DFT results

* CaMg2N2 in P-3m1, No. 164, (10-12) surface, N termination above Mg, from the bulk band edges: HSE06 surface ionization energy 4.30 eV
* TiPdP in P-62m, No. 189: r²SCAN near-Fermi-level density of states (DOS, window half-width ≈ 0.2 eV) 0.805 states/eV per atom
* CaCrP2O7 in P-1, No. 2: r2SCAN with spin–orbit coupling orbital magnetic moment of chromium with spins along [0.11 −0.55 1] -0.036 μB
* Tb3Ga5 in Pnma, No. 62: r²SCAN PDOS(EF) of terbium 5d orbitals per eV per atom of Tb 0.64, PDOS(EF) of gallium 4s orbitals per eV per atom of Ga 0.022, PDOS(EF) of gallium 4p orbitals per eV per atom of Ga 0.30
* Ca11Zn4In9 in Cmmm: r²SCAN average volume of calcium atoms by Bader partitioning 15.5 Å³, average volume of zinc atoms by Bader partitioning 27.3 Å³, average volume of indium atoms by Bader partitioning 39.1 Å³
* Sr2ScGaSe5 in Cmc2_1, No. 36, evaluated at temperature T = 300 K: r2SCAN+rVV10 frequency below which phonons contribute 50% of κL in 100 nm grains 54 cm-1, frequency below which phonons contribute 90% of κL in 100 nm grains 137 cm-1
* Mo2O3 in Pbcn, No. 60, (211) surface: r²SCAN work function Φ 4.50 eV
* W3IrPt2 in P4/mmm, No. 123: PET-OMat-S (machine-learned potential) formation energy per atom -0.23 eV atom⁻¹
* In2Se in P-3m1, No. 164: r2SCAN+rVV10 average volume of indium atoms by Bader partitioning 25.1 Å³, average volume of selenium atoms by Bader partitioning 29.7 Å³
* PdTe2 in P-3m1, No. 164: B3LYP formation energy per atom -0.26 eV atom⁻¹ [observed: formation enthalpy -75.75 kJ/mol (298.15 K, solution calorimetry)]
* Zr3O2 in R-3c, No. 167: r²SCAN formation energy per atom -2.29 eV atom⁻¹
* HfSi5C6 in R3, No. 146, (0001)-plane biaxial strain: -1.5%: GGA-PBEsol (remark: without LO-TO splitting) highest phonon wavenumber at q = 0 (without LO–TO splitting) 897 cm-1
* Rh3PtIn4 in I4/mmm: r²SCAN L* 73, CIELAB a* 1, b* coordinate in CIELAB colour space 7, chroma C* 7
* MnBe12 in I4/mmm: r²SCAN (remark: metallic, and in good metals electrons carry most of the heat) B/G 0.90, compressional wave velocity 10.7 km/s, transverse sound velocity 7.19 km/s, average sound speed v_avg 7.85 km/s, characteristic Debye temperature Θ 1158 K, minimum phonon thermal conductivity 3.4 W m⁻¹ K⁻¹
* C12H20CoN2O12 in P-1, No. 2: r2SCAN+U+rVV10 formation energy relative to the convex hull 198 meV/atom, ρ_calc 1.82 g/cm³
* BaCaCdSb2 in Cmc2_1, No. 36, evaluated at temperature T = 300 K: r2SCAN+rVV10 frequency below which phonons contribute 50% of κL in 100 nm grains 45 cm-1, frequency below which phonons contribute 90% of κL in 100 nm grains 108 cm-1
* Sr3Ni7N4 in Immm, No. 71: r²SCAN calculated Eg 0.00 eV
* RbSrBi in P4/nmm, No. 129, temperature: 300: Boltzmann equation in PET-MAD, on a structure that the potential relaxed and DFT didn't mean LTC at 300 K (phonon Boltzmann equation, machine-learned force field) 0.76 W m⁻¹ K⁻¹, maximum directional lattice thermal conductivity κ_lat at T = 300 K (BTE with MLIP force constants) 0.89 W m⁻¹ K⁻¹, lowest principal lattice thermal conductivity (LTC) at 300 K from a phonon BTE calculation with a machine learning potential (MLP) 0.49 W m⁻¹ K⁻¹, κL,max/κL,min at 300 K (MLIP, BTE) 1.83, isotropic average of κl at 300 K in the absence of isotopic disorder (MLFF-based Boltzmann transport calculation) 0.76 W m⁻¹ K⁻¹, mean frequency-normalised phonon linewidth at 300 K from MLIP-based Boltzmann transport 4.20 %
* Ho6WO12 in R-3, No. 148: HSE06 ρ_calc 9.02 g/cm³, E_hull (compound itself excluded from the hull) -12 meV/atom
* Pm-3n V3Sn(111) on P-1 Fe3Al2Si3(001): r2SCAN+rVV10 with HSE06 band edges (remark: this method failed a lab check: a barrier's change between two metals on one substrate) n-type Schottky barrier 0.79 eV, p-type Schottky barrier 0.21 eV
* LaCuPCl in R-3m, No. 166: r2SCAN+rVV10 formation energy relative to the convex hull 55 meV/atom, cohesive energy 4.87 eV atom⁻¹, ρ_calc 4.92 g/cm³
* FePt2Ni in P4/mmm, No. 123, -2.25% axial strain in the [001] direction: HSEsol lowest zone-centre optic mode frequency (negative when imaginary) 115.1 cm-1
* Ti2NiRhSb2 in R3m: r²SCAN nickel electric field gradient (Vzz) 0.86 ×10²¹ V/m², EFG asymmetry parameter η at the Ni site 0.00, Ni quadrupolar coupling constant CQ (absolute value) 3.36 MHz, highest nuclear quadrupole resonance frequency of nickel 1.68 MHz, rhodium electric field gradient (Vzz) -0.47 ×10²¹ V/m², EFG asymmetry parameter η at the Rh site 0.00
* SrRhGa6 in P4/mmm, No. 123: r²SCAN formation energy per atom -0.50 eV atom⁻¹
* YbHg2P2 in P-3m1, No. 164: GGA-PBEsol K0 67 GPa
* Ba2In2As2P in C2/m, No. 12: r2SCAN+rVV10 mean interband ε″ (800–2500 nm) 5.5
* Ru3Zr on amorphous SiO2: r2SCAN with HSE06 band edges (remark: a learned potential made the glass; doubtful) p-type Schottky barrier 5.133 eV
* IrO2 in Pbcn, No. 60: phonons alone in PBEsol, at 300 K, with spin-orbit coupling intrinsic (phonon-limited) resistivity ρe-ph at T = 300 K with spin-orbit coupling (SOC) 65.18 uOhm cm, electron λ_mfp (300 K, with SOC) 4.5 nm
* usovite (Ba2CaMgAl2F14): HSE06 calculated lowest direct bandgap 9.75 eV, calculated Eg^SOC 9.75 eV
* Ga2PaCl8 in C2/m: r2SCAN+rVV10 magnetization 0.038 T
* Sr2Pt3SnGe4 in P-4m2, No. 115: r²SCAN imaginary part of the interband dielectric function at 3 eV 10, imaginary part of the interband dielectric function at 5 eV 7.9
* Mo4As3P in Pm: r²SCAN lattice constant a 5.955 Å, cell length b 3.348 Å, c-axis lattice parameter 6.354 Å